* ZnCuAl [Ama2], in the unit cell of AuCuAl: r2SCAN λ 0.293, electron mean free path (EMFP) at 300 K 15.63 nm
* B2 PdCu: PBEsol λ 0.115, electron mean free path (EMFP) at 300 K 26.99 nm
* AuPd [Pmmn]: PBEsol λ 0.146, electron mean free path (EMFP) at 300 K 35.23 nm
* Ag4Si [Cmmm]: r2SCAN λ 0.529, electron mean free path (EMFP) at 300 K 8.745 nm
* C54 TiSi2 [Fddd], (100) biaxial strain, ε∥ = +1.6%, ε⊥ = 0: PBEsol λ 0.290, electron mean free path (EMFP) at 300 K 11.00 nm